Calculated properties

crystal; space group; functional; result
NpSnBr6; C2/m; r2SCAN+rVV10; "cell volume 556.5 Å³; number of formula units Z 2"
Rb2N2F; C2/m; LDA; "unit cell volume 193.1 Å³; number of atoms in the cell 10; volume per atom 19.31 Å³"
Ba2CaSeO6; Fm-3m; r2SCAN; "conventional cell volume (Z = 4) 552.0 Å³; volume per atom 13.80 Å³"
CaSnS3; Pnma; vdW-DF2; "conventional cell volume 491.4 Å³; number of formula units Z 4"
Al2SeSCl2; Pm; HSE06+D3; cell volume V (Z = 1) 151.9 Å³
Nb16Co16GaGe15; P-42m; PBEsol; "unit cell volume (48 atoms) 719.5 Å³; volume per atom 14.99 Å³"
MgCN2; R-3m; MACE-MPA-0 (machine-learned potential); conventional cell volume (hexagonal axes, 12 atoms) 138.2 Å³
GaBNP; P-6m2; LDA; "conventional cell volume 59.80 Å³; number of formula units Z 1"
Cs2PtC2; P-3m1; PBE; "cell volume V (Z = 1) 150.8 Å³; volume per atom 30.15 Å³"
CaWO4; I41/amd; r2SCAN+rVV10; "volume of the unit cell 355.8 Å³; number of atoms in the cell 24; volume per atom 14.83 Å³"
TiMo2NbCo8; P3m1; PBEsol; "unit cell volume 141.3 Å³; number of formula units Z 1"
CsMg4P3; Amm2; HSEsol; "unit cell volume 410.1 Å³; number of atoms in the cell 16; volume per atom 25.63 Å³"
RuV2O6; P2_1/c; r2SCAN+U; "volume of the conventional unit cell (72 atoms) 726.5 Å³; volume per atom 10.09 Å³"
CuBi; Pmma; r2SCAN+rVV10; unit-cell volume (8 atoms) 173.2 Å³
HfAs2O7; P6_3/m; HSE06; unit cell volume (Z = 2) 347.6 Å³
Cd6S2Se3Te; Pm; PET-MAD-S 1.6 (machine-learned potential); "unit cell volume 343.1 Å³; number of atoms in the cell 12"